Simulation summary

CoNi7 [Fm-3m] by r2SCAN → CIELAB lightness L* 86, CIE 1976 a* coordinate 1
InOY₃ [P4/nmm, No. 129] by r2SCAN → worst-axis resistivity scaling figure of merit ρ0 × λ 61.0 ×10⁻¹⁶ Ω m²